Calculated properties

Q: What does PBE give for fluorite-type ScH2 (Fm-3m)?
A: The unit cell volume (12 atoms) is 108.0 Å³.

Q: What does r2SCAN give for AuMn (Pm-3m) (remark: not the ground state)?
A: The cell volume (Z = 1) is 33.03 Å³.

Q: What does r2SCAN+U give for Sr3MnTi2O9 (P-3m1)?
A: The volume of the unit cell (15 atoms) is 174.0 Å³.

Q: What does PBE give for the tantalum arsenide TaAs (I4_1md)?
A: The unit cell volume is 140.7 Å³ and the number of formula units Z is 4.

Q: What does PET-OMAD-S (machine-learned potential) give for Ga3B2P3Sb2 (R3m)?
A: The unit cell volume (hexagonal axes) is 574.9 Å³ and the number of atoms in the cell is 30.

Task: estimate the vdW-DF2 result for the palladium silicide Pd2Si (P-62m).
Answer: cell volume V 142.7 Å³ and number of atoms in the cell 9

Q: What does rev-vdW-DF2 give for Bi8SeS5 (C2/m)?
A: The unit-cell volume is 804.3 Å³ and the number of atoms in the cell is 28.

Task: estimate the MACE-MPA-0 (machine-learned potential) result for TiW2Al (Fm-3m).
Answer: unit-cell volume (Z = 4) 249.1 Å³

Task: estimate the r2SCAN result for Ti3Nb2Ru2 intermetallic (R-3m).
Answer: cell volume (hexagonal axes, 21 atoms) 329.1 Å³

Q: What does r2SCAN give for Zr6Pd5Pt intermetallic (P-1)?
A: The cell volume V is 223.3 Å³ and the number of atoms in the cell is 12.

Q: What does PET-OMAD-S (machine-learned potential) give for Ta3Sn intermetallic (P6_3/mmc)?
A: The volume of the conventional unit cell is 147.0 Å³, the number of formula units Z is 2 and the volume per atom is 18.38 Å³.

Q: What does r2SCAN give for Co4Ni (I4/m)?
A: The unit cell volume is 107.0 Å³ and the number of formula units Z is 2.